Task: estimate the optB86b-vdW result for beta-lithium aluminide.
Answer: C44 55.12 GPa, Voigt-Reuss-Hill Poisson ratio ν_VRH 0.213, longitudinal acoustic velocity (polycrystalline average) 7.316 km s⁻¹, transverse elastic wave velocity in the polycrystal 4.418 km s⁻¹ and θ_D from the mean sound velocity 576.4 K

Task: estimate the MACE-MPA-0+D3(BJ) (machine-learned potential) result for B2PSb (R3m, rhombohedral) (+3% biaxial strain in the (0001) plane).
Answer: lowest zone-centre optic mode frequency (negative when imaginary) 127.7 1/cm

Task: estimate the AM05 result for ordered Al0.75In0.25P (Amm2, orthorhombic) (Ima2 order) (remark: doubtful: it includes the strain energy of another functional's geometry).
Answer: energy relative to the ordered P-43m structure 6.407 meV atom⁻¹

Task: estimate the r2SCAN+rVV10 result for KB2F7 (Cm, monoclinic).
Answer: mean atomic volume 14 Å^3/atom

Q: What does PBEsol give for K2OsBr6 (dipotassium hexabromoosmate) (Fm-3m, cubic) (+1% uniaxial strain along [001])?
A: The theoretical energy gap is 0.0 eV.

Task: estimate the r2SCAN+D4 result for defect chalcopyrite zinc gallium sulfide.
Answer: heat of formation -0.9 eV per atom

Q: What does r2SCAN give for SmCuZnGe2 (P4/nmm)?
A: The heat of formation is -0.5 eV per atom.

Task: estimate the PBEsol result for AlN (Fm-3m).
Answer: theoretical energy gap 4.4 eV
Measurements on AlN (wurtzite, P63mc) find a band gap of 6.2 eV (298 K).